{"formula": "Sr2Ag3Al4Sn", "sg": "P-4m2", "xc": "DFT (r2SCAN)", "silver 4d occupation number per atom": 9.8, "occupied Ag 4d band centre relative to E_F [eV]": -5.48, "aluminum 3p occupation number per atom": 2.5, "occupied Al 3p band centre relative to E_F [eV]": -2.53, "tin 5s occupation number per atom": 1.3, "occupied Sn 5s band centre relative to E_F [eV]": -7.93}
{"formula": "K2Ca3Cl8", "sg": "C2/m, No. 12", "xc": "r2SCAN+rVV10 shifted to the HSE06 gap", "direct absorption onset at α = 1 μm⁻¹ [eV]": 7.01, "computed absorption edge offset above E_g [eV]": 0.16, "direct absorption onset at α = 10 μm⁻¹ [eV]": 7.48, "α_dir(589 nm) [per μm]": 0.00, "limiting efficiency of a 0.5-micrometre-thick solar cell based on the direct absorption spectrum [%]": 0.0}
{"formula": "pyrite-type RhS2", "xc": "hybrid DFT (HSE06)", "maximum absolute local magnetic moment on Rh (atomic-sphere integration) [μB]": 0.67}
{"formula": "LaCuZn2", "sg": "Cmcm, No. 63", "xc": "DFT (r2SCAN)", "width of the photon-energy range with hyperbolic dispersion [eV]": 0.00, "mean imaginary dielectric constant ε₂ due to interband transitions at wavelengths of 800 to 2500 nm": 42}